First-principles data

Q: What does r²SCAN+rVV10 give for a NbSe₂ (0001)/Pm (0001) stack?
A: The work of separation (WoS) is 2.88 J m⁻², the minimum interfacial distance is 2.92 Å and the V_CPD is 2.47 eV.

Q: What does r²SCAN give for TaFeNiAl [F-43m]?
A: The Ta-5d N(E_F) per eV per Ta atom is 0.31, the Fe-3d N(E_F) per eV per Fe atom is 0.18, the Ni-3d N(E_F) per eV per Ni atom is 0.16 and the Al-3p N(E_F) per eV per Al atom is 0.093.

Q: What does r²SCAN give for Ti4Ru5Sn [P4/mmm]?
A: The average Bader charge of Ti is 1.47 e, the average Bader charge of Ru is -1.28 e and the average Bader charge of Sn is 0.55 e.

Q: What does HSE06 give for ZnCrSnS₄ [Imma, no. 74]?
A: The calculated energy gap is 0.0 eV.

Q: What does r²SCAN give for ScNi₂RuB [P4/mmm, no. 123]?
A: The absorptive part of the interband relative permittivity at 3 eV is 17 and the absorptive part of the interband relative permittivity at 5 eV is 7.6.

Task: estimate the r²SCAN result for Sc₃Hf₂Sb₃ [P6₃/mcm, no. 193].
Answer: resistivity–mean free path product along the worst axis 28.2 ×10⁻¹⁶ Ω m²

Task: estimate the r²SCAN result for RuAl4 [Cm] (remark: metallic, and in good metals electrons carry most of the heat).
Answer: bulk-to-shear modulus ratio 1.99, longitudinal wave speed c_L 6.96 km/s, v_t 3.82 km/s, average sound speed v_avg 4.26 km/s, Debye characteristic temperature 516 K and κ_L,min 1.3 W m⁻¹ K⁻¹

Task: estimate the BEEF-vdW result for Ba₃SiAlSn₂ [Imm2, no. 44] (in the Ba₃GaAlSn₂ lattice).
Answer: calculated energy gap 0.0 eV

Task: estimate the r²SCAN result for Ba₅MgIn₄ [P4/mmm, no. 123].
Answer: plasma energy ħω_p 3.45 eV, Fermi-surface rms average of v_F 4.92 ×10⁵ m/s, λ × ρ_0 22.1 ×10⁻¹⁶ Ω m², ω_p,min 2.22 eV, ω_p,max 3.93 eV and ρλ product along the best axis 17.5 ×10⁻¹⁶ Ω m²

Task: estimate the r²SCAN result for Sr2Zn4SnGe3 [P-4m2].
Answer: average Bader charge of Sr 1.39 e, average Bader charge of Zn 0.03 e, average Bader charge of Sn -0.33 e and average Bader charge of Ge -0.86 e

In the lab, CaIn2O4 (Pnma) shows a band gap of 3.2 eV (powder, approximate, RuO2-loaded photocatalyst).
Task: estimate the SCAN result for calcium indate (CaIn₂O₄) [I4/mmm, no. 139].
Answer: calculated energy gap 1.0 eV

Task: estimate the r²SCAN result for Na₂GeS₃ [P2₁/c, no. 14] (for T = 300 K).
Answer: a-axis lattice thermal conductivity of a single 100 nm grain 0.80 W m⁻¹ K⁻¹, κ_L along b in a single 100 nm grain 0.63 W m⁻¹ K⁻¹ and grain-interior phonon thermal conductivity parallel to c at 100 nm grain size 1.1 W m⁻¹ K⁻¹

Task: estimate the r²SCAN shifted to the HSE06 gap result for Mg₃NpZr₂N₆ [C2/m, no. 12].
Answer: calculated absorption onset energy minus bandgap 0.13 eV, absorption threshold for vertical transitions at α = 10 μm⁻¹ 1.80 eV, α_dir(589 nm) 18 per μm and theoretical maximum power conversion efficiency of a 0.5 μm thick solar cell from direct absorption 28.1 %

Task: estimate the r²SCAN result for LaCu₆Zn₆ [Immm, no. 71].
Answer: g(E_F) 0.42 per eV per atom

Q: What does r²SCAN+rVV10 give for Fm-3m PbTe(100) on Fm-3m MgO(100)?
A: The work of separation (WoS) is 0.41 J m⁻², the minimum interfacial distance is 3.22 Å and the interface dipole potential is 0.45 eV.

Task: estimate the r²SCAN with spin–orbit coupling result for palladium (Pd) [R-3m, no. 166].
Answer: magnetocrystalline anisotropy constant -1.55 MJ/m³, magnetocrystalline anisotropy (MCA) -0.15 meV per magnetic atom and spin-only saturation magnetization μ₀M_s 0.32 T

Task: estimate the BLYP result for potassium magnesium carbonate (K₂Mg(CO₃)₂) [R-3m, no. 166].
Answer: shear modulus of a randomly oriented polycrystal 25.8 GPa, orientation-averaged Young's modulus 65.2 GPa, Poisson's ratio (polycrystalline average) 0.263, elastic stiffness constant C11 139 GPa, elastic stiffness constant C12 47.2 GPa and elastic stiffness constant C13 17.4 GPa

Q: What does r²SCAN+rVV10 give for the (0 1 0) surface plane of ordered Hf₀.₂₅Ti₀.₇₅O₂ [P-1, no. 2]?
A: The γ_surf is 1.0 J m⁻².

Task: estimate the r²SCAN+rVV10 with HSE06 band edges result for BeSiN₂ (100) deposited on MgO (100).
Answer: valence band offset of BeSiN₂ with respect to MgO 1.18 eV and conduction band offset of BeSiN₂ with respect to MgO 0.992 eV

Q: What does r²SCAN+rVV10 give for CdAlBiTe [R3m, no. 160]?
A: The bulk modulus B is 44 GPa.

Q: What does r²SCAN with spin–orbit coupling give for LiBiSnCl₆ [P-31c, no. 163]?
A: The valence-band spin-splitting energy is 0.00 meV, the spin-splitting coefficient α_VB is 0.00 eV Å, the conduction-band spin splitting is 0.00 meV and the spin-splitting parameter α of the conduction band is 0.00 eV Å.

Task: estimate the r²SCAN result for SrZn2In [Pmma].
Answer: zz component of the Sr electric-field-gradient tensor in its principal axis system -0.79 ×10²¹ V/m², Sr quadrupolar asymmetry parameter η_Q 0.04, absolute value of the nuclear quadrupole coupling constant of strontium 5.79 MHz, highest Sr NQR frequency 0.965 MHz, zz component of the In electric-field-gradient tensor in its principal axis system 2.26 ×10²¹ V/m² and In quadrupolar asymmetry parameter η_Q 0.61

Q: What does r²SCAN with spin–orbit coupling give for holes in SrS3 [P-421m]?
A: The Seebeck coefficient (1e+18 cm⁻³ doping, 300 K) is 700 μV K⁻¹, the Seebeck coefficient (1e+19 cm⁻³ doping, 300 K) is 502 μV K⁻¹, the Seebeck coefficient (1e+20 cm⁻³ doping, 300 K) is 307 μV K⁻¹ and the Seebeck coefficient (1e+21 cm⁻³ doping, 300 K) is 140 μV K⁻¹.

Q: What does HSE06 with spin–orbit coupling give for Ag₂ZnSnTe₃S [Cm, no. 8]?
A: The σ/τ at zero doping and T = 300 K is 0.00040 ×10¹⁸ per Ω m s, the σ/τ at zero doping and T = 600 K is 0.057 ×10¹⁸ per Ω m s and the σ/τ at zero doping and T = 900 K is 0.42 ×10¹⁸ per Ω m s.

Q: What does r²SCAN give for C40 WAl₂?
A: The formation energy from the elements is 0.0 eV per atom.

Task: estimate the HSE06 result for Hᵢ–Si_In in indium phosphide (InP).
Answer: pair binding energy (Si_In• + Hᵢ• -> (Si_In-Hᵢ)••, > 0 is attractive) -0.16 eV and pair binding energy (Si_In• + Hᵢ′ -> (Si_In-Hᵢ)×, > 0 is attractive) 0.95 eV

Task: estimate the r²SCAN with spin–orbit coupling result for electrons in the conduction band of YAsSe [Pnma, no. 62] (remark: The undoped crystal's own electrons and holes change the coefficient by 10 μV/K or more up to 10¹⁹ per cm³ at 300 K, up to 10¹⁹ at 600 K and up to 10²⁰ at 900 K, and the second set's often at heavier doping and lower temperature too. Those values hang on the gap, and on giving electrons and holes the same relaxation time. r2SCAN usually makes a gap too narrow).
Answer: Seebeck coefficient (1e+18 cm⁻³ doping, 300 K) -133 μV K⁻¹ and Seebeck coefficient (1e+19 cm⁻³ doping, 300 K) -207 μV K⁻¹

Task: estimate the r²SCAN+rVV10 result for C2/m NbSb2(20-1) on P-3m1 CaMg2N2(0001).
Answer: minimum interfacial distance 2.95 Å and interface dipole potential 1.62 eV

Q: What does r²SCAN give for Sr₂Cu₆As₃ [P-62m, no. 189]?
A: The Sr-4d N(E_F) per eV per Sr atom is 0.24, the Cu-3d N(E_F) per eV per Cu atom is 0.10, the As-4s N(E_F) per eV per As atom is 0.003 and the As-4p N(E_F) per eV per As atom is 0.27.

Task: estimate the r²SCAN result for sodium dithiophosphate (Na₃PO₂S₂) [Pbca, no. 61].
Answer: effective electron mass in the c direction 0.36 m0, electron mass parallel to the b-axis 0.49 m0 and a-axis electron effective mass 0.80 m0

Q: What does r²SCAN give for Y₅Sc₃S₈ [R-3m, no. 166]?
A: The resistivity–mean free path product along the worst axis is 11.0 ×10⁻¹⁶ Ω m².

Q: What does r²SCAN give for Cu2InBS4 [I-4]?
A: The maximum thickness-shear-mode (TSM) coupling coefficient k² is 1.7 %, the largest thin-film piezoelectric coefficient e_31,f is 0.31 C/m2 and the maximum energy harvesting figure of merit is 1.0 GPa.